First-principles data

Q: What does r2SCAN give for TlF (space group Pm-3m)?
A: The cell volume V is 37.76 Å³ and the number of formula units Z is 1.

Q: What does r2SCAN give for LaGaOSeS (space group P21/m)?
A: The volume of the unit cell is 390.1 Å³ and the number of formula units Z is 4.

Q: What does SevenNet-0+D3(BJ) (machine-learned potential) give for wurtzite GaN?
A: The cell volume is 46.09 Å³, the number of formula units Z is 2 and the volume per atom is 11.52 Å³.

Q: What does LDA give for Cu2SiSe3 (space group Cc)?
A: The volume of the conventional unit cell is 475.5 Å³, the number of atoms in the cell is 24 and the volume per atom is 19.81 Å³.

Task: estimate the MACE-MPA-0 (machine-learned potential) result for Au4Ni2Pd3Sb3 (space group P3m1).
Answer: cell volume V (Z = 1) 243.5 Å³

Q: What does r2SCAN+rVV10 give for Sc3MgPtP5 (space group Cmcm)?
A: The unit-cell volume is 734.4 Å³ and the number of atoms in the cell is 40.

Q: What does SevenNet-l3i5 (machine-learned potential) give for Li2BaSrSb2 (space group P-3m1)?
A: The conventional cell volume (6 atoms) is 180.1 Å³.

Q: What does PET-OMat-S (machine-learned potential) give for AlBAsSb (space group R3m) (remark: doubtful: it relaxed to a cell whose proportions differ from the given one's by over 8%)?
A: The volume of the conventional unit cell (hexagonal axes, Z = 3) is 250.2 Å³.

Task: estimate the MACE-MPA-0 (machine-learned potential) result for Co3CuAl4 (space group P2/m).
Answer: unit cell volume (Z = 1) 97.42 Å³

Task: estimate the PBEsol result for IrPdNi2Si4 (space group Pm).
Answer: volume of the unit cell 105.4 Å³ and number of formula units Z 1

Task: estimate the r2SCAN+rVV10 result for Rb2TlInSe4 (space group I-42m).
Answer: unit cell volume 482.7 Å³ and number of formula units Z 2

Task: estimate the r2SCAN+U result for Ba12Ni11O33 (space group R32).
Answer: unit-cell volume (hexagonal axes) 2300 Å³ and number of formula units Z 3

Task: estimate the r2SCAN result for RaCu2Cl6 (space group Immm) (remark: doubtful: it relaxed to a cell whose proportions differ from the given one's by over 8%).
Answer: unit cell volume (18 atoms) 454.7 Å³

Task: estimate the PBEsol result for In5GeSe3S (space group Cm).
Answer: cell volume (20 atoms) 466.7 Å³ and volume per atom 23.33 Å³

Task: estimate the PET-MAD-S 1.6 (machine-learned potential) result for YRu2Ga3 (space group P6/mmm).
Answer: unit cell volume 101.8 Å³, number of formula units Z 1 and volume per atom 16.97 Å³

Task: estimate the MACE-MPA-0 (machine-learned potential) result for Sn5S2Se2Te (space group R3m).
Answer: volume of the conventional unit cell (hexagonal axes, 30 atoms) 827.1 Å³

Q: What does CHGNet 0.3.0 (machine-learned potential) give for LaAlF6 (space group Fm-3m)?
A: The cell volume (32 atoms) is 574.6 Å³.

Q: What does HSE06 give for Hf2W (space group C2/m)?
A: The unit-cell volume (12 atoms) is 241.2 Å³.

Q: What does r2SCAN give for CsTlPdSe2 (space group Imm2)?
A: The cell volume (Z = 2) is 309.2 Å³.

Task: estimate the LDA result for AuBiIn (space group F-43m).
Answer: cell volume 302.8 Å³ and number of atoms in the cell 12

Q: What does PBEsol give for CoNi2InSb (space group P-6m2)?
A: The conventional cell volume is 75.40 Å³ and the number of formula units Z is 1.

Task: estimate the PET-OMat-S (machine-learned potential) result for Ag4TiTe4 (space group I-42m).
Answer: volume of the unit cell 541.3 Å³ and number of formula units Z 2

Q: What does PBE give for ScGa2 (space group P6/mmm)?
A: The cell volume (6 atoms) is 107.2 Å³.

Q: What does PBEsol give for CsPt5SnTe2 (space group Cmmm)?
A: The volume of the conventional unit cell is 413.6 Å³ and the number of atoms in the cell is 18.

Task: estimate the PBEsol result for Li4AuCl3 (space group Pm-3m).
Answer: unit-cell volume 137.0 Å³, number of formula units Z 1 and volume per atom 17.12 Å³

Q: What does PBE give for LiSrAuGe (space group F-43m)?
A: The unit cell volume is 341.8 Å³ and the number of formula units Z is 4.

Q: What does HISS+SOC give for Hf6Bi2As (space group P-62m)?
A: The volume of the unit cell is 193.2 Å³ and the number of atoms in the cell is 9.

Q: What does r2SCAN give for Cs2RbH3 (space group P-3m1)?
A: The unit cell volume (6 atoms) is 183.4 Å³ and the volume per atom is 30.56 Å³.

Task: estimate the PET-OMat-S+D3(BJ) (machine-learned potential) result for Mg3Zn3Te5Se (space group P31m).
Answer: cell volume V (Z = 1) 354.1 Å³

Q: What does PBEsol give for LiClF6 (space group R-3) (remark: doubtful)?
A: The unit cell volume (hexagonal axes) is 408.0 Å³, the number of atoms in the cell is 24 and the volume per atom is 17.00 Å³.

Task: estimate the EAM (force field) result for Pt2NiAg2Cu7 (space group Pmm2).
Answer: unit cell volume 154.7 Å³, number of formula units Z 1 and volume per atom 12.90 Å³

Q: What does PBEsol give for Ca2Cd3Cu2 (space group C2/m)?
A: The unit cell volume is 294.7 Å³ and the number of atoms in the cell is 14.